[r2SCAN meta-GGA] Mg1 Mo1 N4 Zn2 [I4̄2m, tetragonal] (remark: signs depend on the cell's orientation): second-order non-linear optical coefficient d14 = -23.7 pm/V
[r2SCAN meta-GGA] O15 Rb2 Si6 Ti1 [Cc, monoclinic] (remark: signs depend on the cell's orientation): second-order non-linear optical coefficient d31 = -0.22 pm/V, second-order non-linear optical coefficient d11 = 0.20 pm/V, second-order non-linear optical coefficient d13 = 0.14 pm/V, second-order non-linear optical coefficient d32 = -0.09 pm/V, second-order non-linear optical coefficient d33 = -0.05 pm/V, second-order non-linear optical coefficient d12 = -0.03 pm/V
[r2SCAN meta-GGA] In1 S1 [P6̄m2, hexagonal] (remark: signs depend on the cell's orientation): second-order non-linear optical coefficient d22 = -26.6 pm/V
[r2SCAN meta-GGA] F1 O1 P1 [P2₁, monoclinic] (remark: signs depend on the cell's orientation): second-order non-linear optical coefficient d23 = 3.32 pm/V, second-order non-linear optical coefficient d22 = 1.19 pm/V, second-order non-linear optical coefficient d14 = -0.97 pm/V, second-order non-linear optical coefficient d16 = 0.67 pm/V
[r2SCAN meta-GGA] BiRhSe [P213] (remark: signs depend on the cell's orientation): second-order non-linear optical coefficient d14 = -216 pm/V
[r2SCAN meta-GGA] C₅H₈LiNO₄ [P1, triclinic] (remark: signs depend on the cell's orientation): second-order non-linear optical coefficient d22 = -1.13 pm/V, second-order non-linear optical coefficient d16 = 0.90 pm/V, second-order non-linear optical coefficient d12 = -0.48 pm/V, second-order non-linear optical coefficient d14 = -0.41 pm/V, second-order non-linear optical coefficient d31 = 0.20 pm/V, second-order non-linear optical coefficient d33 = -0.17 pm/V
[r2SCAN meta-GGA] Ag2GaAlO4 [I-4] (remark: signs depend on the cell's orientation): second-order non-linear optical coefficient d14 = -24.7 pm/V, second-order non-linear optical coefficient d31 = -1.49 pm/V
[r2SCAN meta-GGA] Cd1 Cl1 O15 Rb4 V5 [P4, tetragonal] (remark: signs depend on the cell's orientation): second-order non-linear optical coefficient d31 = 4.68 pm/V, second-order non-linear optical coefficient d33 = 0.77 pm/V
[r2SCAN meta-GGA] alpha-Na₃PS₄ (remark: signs depend on the cell's orientation): second-order non-linear optical coefficient d14 = -9.16 pm/V
[r2SCAN meta-GGA] Bi1 Mg2 O6 Sb1 [R3, rhombohedral] (remark: signs depend on the cell's orientation): second-order non-linear optical coefficient d33 = 3.94 pm/V, second-order non-linear optical coefficient d22 = -2.37 pm/V, second-order non-linear optical coefficient d31 = -0.87 pm/V, second-order non-linear optical coefficient d11 = 0.37 pm/V
[r2SCAN meta-GGA] O3 Pb1 Zr1 [Cm, monoclinic] (remark: signs depend on the cell's orientation): second-order non-linear optical coefficient d13 = -2.62 pm/V, second-order non-linear optical coefficient d32 = 2.53 pm/V, second-order non-linear optical coefficient d12 = -2.32 pm/V, second-order non-linear optical coefficient d11 = -1.18 pm/V, second-order non-linear optical coefficient d33 = 1.17 pm/V, second-order non-linear optical coefficient d31 = 0.92 pm/V
[r2SCAN meta-GGA] Hg2 O3 Te1 [Pma2, orthorhombic] (remark: signs depend on the cell's orientation): second-order non-linear optical coefficient d33 = 12.9 pm/V, second-order non-linear optical coefficient d32 = 2.57 pm/V, second-order non-linear optical coefficient d31 = 1.79 pm/V
[r2SCAN meta-GGA] O1 Zn1 [P3m1, trigonal] (remark: signs depend on the cell's orientation): second-order non-linear optical coefficient d33 = -23.8 pm/V, second-order non-linear optical coefficient d31 = 10.1 pm/V, second-order non-linear optical coefficient d22 = 0.02 pm/V